Simulation summary

We ran r2SCAN+rVV10 on AuSn2SeS3 [R-3m] and found that its shear modulus μ is 15.5 GPa, its elastic modulus is 41.9 GPa, its Poisson's coefficient ν is 0.35, its volumetric mass density is 5.75 g/cm³, its bulk modulus is 39.8 GPa and its universal anisotropy is 3.4.
We ran r²SCAN on Cs2 H4 Zn1 [Pnma, No. 62] and found that its shear modulus μ is 9.2 GPa, its elastic modulus is 22.9 GPa, its Poisson's coefficient ν is 0.24, its volumetric mass density is 3.72 g/cm³, its bulk modulus is 14.7 GPa and its universal anisotropy is 0.13.
We ran r²SCAN on Ga1 Nb6 Sn1 [Amm2, No. 38] and found that its shear modulus μ is 68.1 GPa, its elastic modulus is 180 GPa, its Poisson's coefficient ν is 0.32, its volumetric mass density is 8.60 g/cm³, its bulk modulus is 168 GPa and its universal anisotropy is 0.58.
We ran r²SCAN on Ca1 Pt2 Y1 [P4/mmm, No. 123] and found that its shear modulus μ is 38.5 GPa, its elastic modulus is 101 GPa, its Poisson's coefficient ν is 0.31, its volumetric mass density is 10.2 g/cm³, its bulk modulus is 88.1 GPa and its universal anisotropy is 0.02.
We ran r2SCAN+rVV10 on S2 Se1 Zr1 [P21/m, No. 11] and found that its shear modulus μ is 24.1 GPa, its elastic modulus is 60.1 GPa, its Poisson's coefficient ν is 0.25, its volumetric mass density is 4.37 g/cm³, its bulk modulus is 35.0 GPa and its universal anisotropy is 2.0.
When Au3 In1 La3 Mg2 [Amm2, No. 38] is calculated with r²SCAN, the shear modulus μ is 23.9 GPa, the elastic modulus is 64.2 GPa, the Poisson's coefficient ν is 0.34, the volumetric mass density is 8.52 g/cm³, the bulk modulus is 67.0 GPa and the universal anisotropy is 0.79.
We ran r²SCAN on Cu3 O2 Rb1 [P-3m1, No. 164] and found that its shear modulus μ is 9.1 GPa, its elastic modulus is 23.7 GPa, its Poisson's coefficient ν is 0.31, its volumetric mass density is 4.38 g/cm³, its bulk modulus is 19.0 GPa and its universal anisotropy is 1.5.
We ran r2SCAN+rVV10 on Pb2Ti4O9F2 [C2/m] and found that its shear modulus μ is 63 GPa and its elastic modulus is 163 GPa.
When NaPr2(SO4)2F3 [C2/c] is calculated with r²SCAN, the shear modulus μ is 45.7 GPa, the elastic modulus is 118 GPa, the Poisson's coefficient ν is 0.29, the volumetric mass density is 4.57 g/cm³, the bulk modulus is 92.2 GPa and the universal anisotropy is 0.21.
We ran r2SCAN+rVV10 on orthorhombic arsenic(V) oxide and found that its shear modulus μ is 51 GPa and its elastic modulus is 131 GPa.
We ran r²SCAN on Al1 Os1 Ru6 Ti6 [C2/m, No. 12] and found that its shear modulus μ is 121 GPa and its elastic modulus is 309 GPa.
When In1 Mg2 O6 Sb1 [R3, No. 146] is calculated with r2SCAN+rVV10, the shear modulus μ is 84 GPa and the elastic modulus is 214 GPa.
When MnCoP [Pnma] is calculated with r²SCAN, the shear modulus μ is 114 GPa, the elastic modulus is 280 GPa, the Poisson's coefficient ν is 0.23, the volumetric mass density is 7.10 g/cm³, the bulk modulus is 171 GPa and the universal anisotropy is 0.10.
When CuAu-ordered InGaSb2 [P-4m2] is calculated with r2SCAN+rVV10, the shear modulus μ is 27.2 GPa, the elastic modulus is 69.1 GPa, the Poisson's coefficient ν is 0.27, the volumetric mass density is 5.64 g/cm³, the bulk modulus is 50.0 GPa and the universal anisotropy is 0.47.
When Al1 Hf1 Ru1 [Cmcm, No. 63] is calculated with r²SCAN, the shear modulus μ is 76.4 GPa, the elastic modulus is 200 GPa, the Poisson's coefficient ν is 0.31, the volumetric mass density is 10.1 g/cm³, the bulk modulus is 172 GPa and the universal anisotropy is 0.50.
We ran r2SCAN+U on F4 Fe3 O2 [P42/mnm, No. 136] and found that its shear modulus μ is 58 GPa and its elastic modulus is 153 GPa.